Calculated properties

Task: estimate the PBEsol result for FeMn6Pd (Pmm2).
Answer: unit-cell volume 86.59 Å³ and number of formula units Z 1

Q: What does r2SCAN+D3(BJ) give for ZnAgTi4 (P4/mmm)?
A: The unit-cell volume (6 atoms) is 97.31 Å³.

Task: estimate the PET-OMAD-S (machine-learned potential) result for In2YKI2Cl4 (P1).
Answer: unit-cell volume (10 atoms) 354.4 Å³

Task: estimate the r2SCAN result for NiLiO2 (C2/m).
Answer: unit-cell volume 66.56 Å³ and number of formula units Z 2

Q: What does PBE give for InAl3O6 (Cm)?
A: The unit-cell volume is 213.2 Å³, the number of formula units Z is 2 and the volume per atom is 10.66 Å³.

Q: What does r2SCAN give for SiO2 (R32)?
A: The unit-cell volume (hexagonal axes) is 431.2 Å³, the number of formula units Z is 9 and the volume per atom is 15.97 Å³.

Task: estimate the optB88-vdW result for GeO2 (C2/c).
Answer: unit-cell volume 359.0 Å³ and number of formula units Z 8

Task: estimate the PBEsol result for Cu4TiS4 (I-42m).
Answer: unit-cell volume (Z = 2) 300.4 Å³ and volume per atom 16.69 Å³

Task: estimate the r2SCAN result for Sr2ZnSe3O9 (P-1).
Answer: unit-cell volume (30 atoms) 453.9 Å³

Task: estimate the r2SCAN+rVV10 result for Y2SeS2 (Pnma).
Answer: unit-cell volume 449.0 Å³, number of atoms in the cell 20 and volume per atom 22.45 Å³

Q: What does PBEsol give for CsCl-type CuSc?
A: The unit-cell volume (Z = 1) is 33.10 Å³.

Q: What does PBEsol give for In2RhIr (P4/mmm)?
A: The unit-cell volume (Z = 1) is 65.55 Å³.